DFT results

Ba2Pd2Cu15 (#166)
functional: r²SCAN
energy above hull: 100 meV/atom
cohesive energy: 3.74 eV/atom
states at Fermi level: 0.30 per eV per atom
unenhanced Sommerfeld coefficient: 13.5 mJ/(mol K²)
density: 8.41 g/cm³

Co3CuAl2 (Cm)
functional: PBEsol+DMFT
electronic heat capacity coefficient γ: 49.476 mJ/(mol K²)

HfFe6Ge6 (P6/mmm)
functional: r²SCAN
vibrational entropy (50 K): 25 J/(mol K)
vibrational entropy (100 K): 109 J/(mol K)
vibrational entropy (200 K): 273 J/(mol K)
vibrational entropy (298 K): 389 J/(mol K)
vibrational entropy (600 K): 606 J/(mol K)
vibrational entropy (1000 K): 770 J/(mol K)

NiSe (#136)
functional: PBEsol+DMFT
electronic heat capacity coefficient γ: 5.244 mJ/(mol K²)

CuAu2GeSe4 (#82)
functional: r²SCAN
energy above hull: 103 meV/atom
cohesive energy: 3.22 eV/atom
states at Fermi level: 0.62 per eV per atom
unenhanced Sommerfeld coefficient: 11.76 mJ/(mol K²)
density: 7.42 g/cm³
formation energy with spin-orbit coupling: -0.120 eV/atom

BiSb2As (R3m)
functional: r2SCAN+rVV10
energy above hull: 76 meV/atom
cohesive energy: 2.75 eV/atom
states at Fermi level: 0.17 per eV per atom
unenhanced Sommerfeld coefficient: 1.56 mJ/(mol K²)
density: 7.11 g/cm³
formation energy with spin-orbit coupling: 0.065 eV/atom

Ba2CaCu2ZnO6 (P4/mmm)
functional: r²SCAN
isochoric heat capacity (50 K): 60 J/(mol K)
isochoric heat capacity (100 K): 139 J/(mol K)
isochoric heat capacity (200 K): 220 J/(mol K)
isochoric heat capacity (298 K): 254 J/(mol K)
isochoric heat capacity (600 K): 286 J/(mol K)
isochoric heat capacity (1000 K): 294 J/(mol K)

BaZnF4 (#36)
functional: r²SCAN
vibrational entropy (50 K): 19.2 J/(mol K)
vibrational entropy (100 K): 57.6 J/(mol K)
vibrational entropy (200 K): 127.2 J/(mol K)
vibrational entropy (298 K): 178.2 J/(mol K)
vibrational entropy (600 K): 276.6 J/(mol K)
vibrational entropy (1000 K): 351.6 J/(mol K)

Y6Ru5Zn (#71)
functional: r²SCAN
energy above hull: 5 meV/atom
cohesive energy: 5.15 eV/atom
states at Fermi level: 0.49 per eV per atom
unenhanced Sommerfeld coefficient: 13.8 mJ/(mol K²)
density: 7.66 g/cm³

EuPb2Bi (P4/mmm)
functional: r2SCAN+rVV10
energy above hull: 12 meV/atom
cohesive energy: 3.32 eV/atom
states at Fermi level: 0.63 per eV per atom
unenhanced Sommerfeld coefficient: 5.96 mJ/(mol K²)
density: 10.78 g/cm³
formation energy with spin-orbit coupling: -0.560 eV/atom

Al2Ge2O7 (#15)
functional: r2SCAN, quasi-harmonic to first order, at constant pressure, with the electrons' part, if any
heat capacity at constant pressure at 300 K by r2SCAN: 185 J/(mol K)

antifluorite Li2Se (#225)
functional: r²SCAN
isochoric heat capacity (50 K): 12.0 J/(mol K)
isochoric heat capacity (100 K): 31.5 J/(mol K)
isochoric heat capacity (200 K): 56.1 J/(mol K)
isochoric heat capacity (298 K): 65.1 J/(mol K)
isochoric heat capacity (600 K): 72.3 J/(mol K)
isochoric heat capacity (1000 K): 73.8 J/(mol K)
experiment: heat capacity = 71.47 J/(mol K) (298.15 K)

Rb4Pa3USe8 (#166)
functional: r2SCAN+rVV10
energy above hull: 19 meV/atom
cohesive energy: 4.78 eV/atom
states at Fermi level: 0.35 per eV per atom
unenhanced Sommerfeld coefficient: 13.1 mJ/(mol K²)
density: 6.43 g/cm³
formation energy with spin-orbit coupling: -1.551 eV/atom

triclinic NiV2O6
functional: harmonic phonons in HSE06 (as a correction to r2SCAN's, with PBEsol+U's Born charges)
vibrational entropy at 298 K by HSE06: 153.0 J/(mol K)
harmonic heat capacity at 298 K by HSE06: 160.2 J/(mol K)
ratio of the lowest phonon gap's upper edge to its lower (1 if there is no gap) by HSE06: 1.02
highest phonon at Γ without the LO shift by HSE06: 1063 cm⁻¹
most imaginary phonon (negative, or 0 if there is none) by HSE06: 0 cm⁻¹
lowest optical phonon at Γ (negative if imaginary) by HSE06: 102 cm⁻¹

PtAuSb (C2/m)
functional: r²SCAN
energy above hull: 112 meV/atom
cohesive energy: 4.06 eV/atom
states at Fermi level: 0.38 per eV per atom
unenhanced Sommerfeld coefficient: 2.73 mJ/(mol K²)
density: 14.49 g/cm³
formation energy with spin-orbit coupling: -0.155 eV/atom

BaSrMg2 (#225)
functional: r²SCAN
energy above hull: 38 meV/atom
cohesive energy: 1.86 eV/atom
states at Fermi level: 0.88 per eV per atom
unenhanced Sommerfeld coefficient: 8.24 mJ/(mol K²)
density: 2.88 g/cm³